formula & symmetry & theory & result \\
\hline
rhombohedral Rh$_{4}$Zr$_{3}$Y & R-3m & r2SCAN & elastic constant (C11) 218 GPa; elastic constant (C12) 122 GPa; elastic constant (C13) 93.8 GPa; elastic constant (C33) 112 GPa; elastic constant (C44) 48.5 GPa; elastic constant (C14) 7.9 GPa \\
Ca2MnO3(PO4) & Cm & r2SCAN+U & elastic constant (C44) 51.5 GPa; elastic constant (C55) 46.7 GPa; elastic constant (C66) 29.0 GPa; elastic constant (C15) 6.6 GPa; elastic constant (C25) 28.7 GPa; elastic constant (C35) 9.3 GPa \\
orthorhombic AgNbO$_{7}$Se$_{2}$ & Cmcm & r2SCAN+rVV10 & elastic constant (C11) 62.8 GPa; elastic constant (C12) 35.5 GPa; elastic constant (C13) 23.0 GPa; elastic constant (C22) 63.1 GPa; elastic constant (C23) 23.4 GPa; elastic constant (C33) 221 GPa \\
monoclinic Au$_{6}$Cu$_{2}$Pd & C2/m & r2SCAN & elastic constant (C46) 6.0 GPa \\
Cu3Au-type Cu$_{3}$Pt & - & r2SCAN & elastic constant (C11) 236 GPa; elastic constant (C12) 168 GPa; elastic constant (C44) 90.0 GPa \\
orthorhombic Zn$_{2}$PdMg & Pmmn & r2SCAN & elastic constant (C11) 196 GPa; elastic constant (C12) 65.2 GPa; elastic constant (C13) 65.3 GPa; elastic constant (C22) 162 GPa; elastic constant (C23) 74.7 GPa; elastic constant (C33) 143 GPa \\
monoclinic VSrF$_{5}$ & C2/c & r2SCAN+U & elastic constant (C46) -10.8 GPa \\
trigonal Ga$_{2}$VTi$_{3}$ & P-3m1 & r2SCAN & elastic constant (C11) 245 GPa; elastic constant (C12) 96.9 GPa; elastic constant (C13) 49.2 GPa; elastic constant (C33) 251 GPa; elastic constant (C44) 70.9 GPa; elastic constant (C14) 13.3 GPa \\